Within r²SCAN, the 119Sn Mössbauer spectrum of monoclinic In8Sn2Bi in C2/m is found to have a Sn isomer shift relative to CaSnO3 or SnO2 of 2.63 mm/s, a Mössbauer quadrupole splitting of tin of 0.50 mm/s, an electric field gradient Vzz at Sn of -6.06 ×10²¹ V/m² and an EFG asymmetry parameter η at the Sn site of 0.13.

The 119Sn Mössbauer spectrum of MgSnP2O7 in P21/c was studied in r²SCAN, where its Sn isomer shift relative to CaSnO3 or SnO2 equals 3.80 mm/s, its Mössbauer quadrupole splitting of tin equals 1.68 mm/s, its electric field gradient Vzz at Sn equals -20.1 ×10²¹ V/m² and its EFG asymmetry parameter η at the Sn site equals 0.27.